Simulation summary

1. YRu3Al2 in P6/mmm: PBEsol unit cell volume (Z = 1) 99.58 Å³
2. CuAlGeSe4 in I-4: HSE06 unit cell volume 337.3 Å³, number of formula units Z 2
3. Sc2AlSi2 in P4/mbm: r2SCAN unit cell volume (10 atoms) 173.3 Å³, volume per atom 17.33 Å³
4. C14H34N12O12S4 in P-1: r²SCAN+rVV10 cell volume V (76 atoms) 680.2 Å³, volume per atom 8.950 Å³
5. Hf-Zr compound Hf9Zr in P-6m2: r2SCAN unit cell volume 224.8 Å³, number of formula units Z 1, volume per atom 22.48 Å³
6. Lu2Sn in P63/mmc: r2SCAN conventional cell volume 152.3 Å³, number of formula units Z 2
7. Ca2TaZrO6 (calcium tantalum zirconium oxide) in R3: MACE-MPA-0 (machine-learned potential) unit-cell volume (hexagonal axes) 396.7 Å³, number of formula units Z 3
8. alpha-cristobalite SiO2 in P43212: PBE unit cell volume (Z = 4) 184.4 Å³, volume per atom 15.36 Å³
9. Pt2InSb (platinum indium antimonide) in Pmn21: rev-vdW-DF2 unit-cell volume 161.5 Å³, number of formula units Z 2
10. TaSi2C2Sn in P3m1: PET-OMat-S (machine-learned potential) unit-cell volume 86.56 Å³, number of formula units Z 1
11. BaPbHgF6 (barium lead mercury fluoride) in Imm2: r2SCAN conventional cell volume (18 atoms) 306.4 Å³, volume per atom 17.02 Å³
12. Li2NiN (lithium nickel nitride) in P6/mmm: r2SCAN unit cell volume 42.76 Å³, number of formula units Z 1